DFT results

Task: estimate the r2SCAN+rVV10 result for PbCd2Br6 (C2/m, No. 12).
Answer: exfoliation energy 11.5 meV/Å², exfoliation energy 56 meV/atom and exfoliation energy from a better stacking 11.9 meV/Å²

Q: What does r2SCAN+rVV10 give for C8H6Cl2HgN4 (P2/c, No. 13)?
A: The exfoliation energy is 20.5 meV/Å², the exfoliation energy is 37 meV/atom and the layer ionisation energy is 6.53 eV.